Computed values

PET-OMat-S (machine-learned potential) gives Cu3Ag2Co in #164 a cell volume V of 82.92 Å³, a number of formula units Z of 1 and a volume per atom of 13.82 Å³. optB88-vdW predicts that Ti2Te in #194 has a cell volume V (6 atoms) of 123.5 Å³. PET-OMAD-S (machine-learned potential) predicts that Sn2CaK2S4 in #12 has a cell volume V (18 atoms) of 541.2 Å³. DFT-r2SCAN predicts that Ti7Mg14O12N9 in #164 has a cell volume V of 396.5 Å³ and a number of formula units Z of 1. PET-OMat-S (machine-learned potential) gives In3Al5P2N2Sb4 in #8 a cell volume V (32 atoms) of 745.8 Å³. DFT-PBEsol predicts that TiAl8 in I4/mmm has a cell volume V of 289.1 Å³, a number of atoms in the cell of 18 and a volume per atom of 16.06 Å³. DFT-r2SCAN gives ScCuS2 in #164 a cell volume V (Z = 1) of 67.12 Å³. DFT-PBE gives low quartz (SiO2) a cell volume V of 120.8 Å³ and a number of atoms in the cell of 9. r²SCAN+rVV10 gives HfGeSe in #129 a cell volume V of 111.8 Å³ and a number of atoms in the cell of 6. DFT-PBEsol predicts that TaMn4Os in F-43m has a cell volume V (24 atoms) of 288.2 Å³ and a volume per atom of 12.01 Å³. SevenNet-0 (machine-learned potential) predicts that SrZn2O3 in Immm has a cell volume V of 153.0 Å³ and a number of atoms in the cell of 12. r²SCAN+D3(BJ)+SOC gives CuCOBr in #31 a cell volume V (Z = 2) of 156.3 Å³. MACE-MPA-0 (machine-learned potential) predicts that AlAu2Mg in #194 has a cell volume V of 145.9 Å³, a number of formula units Z of 2 and a volume per atom of 18.24 Å³. r²SCAN+rVV10 gives C16H36Cu2F12N6O4P2 in #2 a cell volume V of 674.7 Å³ and a number of formula units Z of 1. r²SCAN+rVV10 gives Pt3P7 in P1 a cell volume V (80 atoms) of 1284 Å³ and a volume per atom of 16.05 Å³. DFT-r2SCAN predicts that Sn6B3O9BrCl2 in #146 has a cell volume V (hexagonal axes) of 1174 Å³ and a number of formula units Z of 3.